According to r2SCAN, ordered Sr0.5Ca0.5Au (Amm2, #38) has an absorption cross section per unit volume of a small sphere in water from 400 to 700 nm of 34 μm²/μm³ and an absorption cross section per unit volume of a small sphere in water from 700 to 1350 nm of 8.2 μm²/μm³.
According to the study of doping limits (r²SCAN, against HSE06's band edges), Al5O3N3 (Pmm2, #25) has a p-type dopability limit above the valence band edge of 1.90 eV.